First-principles data

Formula & Symmetry & Functional & Result \\
\hline
monoclinic Na2 Np1 S4 Sn1 & P2/m & r2SCAN shifted to the HSE06 gap & refractive index at 589 nm for light polarized at 34° to a 2.47; index of refraction for b-polarized light (589 nm) 2.73; n (λ = 589 nm, E at 15° to c) 2.79 \\
monoclinic Br4 Cl1 Li1 Pb2 & C2/m & r2SCAN+rVV10 shifted to the HSE06 gap & refractive index at 589 nm for light polarized at 4° to a 2.35; refractive index n for 589 nm light polarised almost normal to the a–b plane 2.36; index of refraction for b-polarized light (589 nm) 2.40 \\
tetragonal Ce4 O11 Y2 & P-4m2 & r2SCAN shifted to the HSE06 gap & n_o(589 nm) 2.36; real part of the refractive index for E ∥ c at 589 nm 2.32 \\
RaPtO3 & P63mc & r2SCAN shifted to the HSE06 gap & n_o(589 nm) 2.13; real part of the refractive index for E ∥ c at 589 nm 2.43 \\